DFT results

According to r²SCAN, AgCu5P (space group P4/mmm, #123) has a lattice parameter along the a axis of 3.861 angstrom, a length of lattice vector c of 6.211 angstrom, a mass density of 8.191 g/cm^3, an average nearest-neighbor distance of 2.416 angstrom, a shortest Ag–neighbor distance in the first coordination shell of 2.646 angstrom and a maximum first-shell bond length around silver of 2.730 angstrom.
According to HSE06, GaAl3BAs5 (space group R3m, #160) ((0001)-plane biaxial strain: -0.75%) has a lattice parameter along the a axis of 3.868 angstrom, a length of lattice vector c of 48.33 angstrom, a mass density of 4.264 g/cm^3, an average nearest-neighbor distance of 2.332 angstrom, a shortest As–neighbor distance in the first coordination shell of 2.074 angstrom and a maximum first-shell bond length around arsenic of 2.469 angstrom.
According to HSE06, KAgC2 (space group P4/mmm) (-1.5% biaxial strain in the (110) plane) has a lattice parameter along the a axis of 4.291 angstrom, a length of lattice vector c of 5.237 angstrom, a mass density of 2.945 g/cm^3, an average nearest-neighbor distance of 1.883 angstrom, a shortest K–neighbor distance in the first coordination shell of 3.067 angstrom and a maximum first-shell bond length around potassium of 3.125 angstrom.
At the r²SCAN level, MgNiGaO4 (space group Imma, #74) ((100)-plane biaxial strain: -0.5%) shows a lattice parameter along the a axis of 5.853 angstrom, a unit cell dimension b of 5.875 angstrom, a length of lattice vector c of 7.983 angstrom, a mass density of 5.244 g/cm^3, an average nearest-neighbor distance of 1.890 angstrom and a shortest Mg–neighbor distance in the first coordination shell of 2.021 angstrom.
According to r²SCAN, Ca4ZnSn2 (space group R-3m, #166) has a lattice parameter along the a axis of 5.340 angstrom, a length of lattice vector c of 26.11 angstrom, a mass density of 3.579 g/cm^3 and an average nearest-neighbor distance of 3.245 angstrom.
According to HSE06, rorisite (CaFCl) ((001)-plane biaxial strain: -2.4%) has a lattice parameter along the a axis of 3.790 angstrom, a length of lattice vector c of 7.373 angstrom, a mass density of 2.964 g/cm^3, an average nearest-neighbor distance of 2.530 angstrom, a shortest Cl–neighbor distance in the first coordination shell of 2.925 angstrom and a maximum first-shell bond length around chlorine of 3.539 angstrom. Measurements on unstrained CaFCl (rorisite, P4/nmm) find a = 3.89, c = 6.81 Å.
According to HSE06, P substituting for Te in CsTe (space group Pbam) (1 in 16) has a lattice parameter along the a axis of 6.307 angstrom, a unit cell dimension b of 11.79 angstrom, a length of lattice vector c of 4.993 angstrom, a mean dopant–nearest-neighbour distance of 2.462 angstrom and a lattice volume change on a per-atom basis of -0.602 %.
At the r²SCAN level, Ru2NiGeSi2 (space group P4/mmm) shows a lattice parameter along the a axis of 2.958 angstrom, a length of lattice vector c of 8.464 angstrom, a mass density of 8.737 g/cm^3 and an average nearest-neighbor distance of 2.498 angstrom.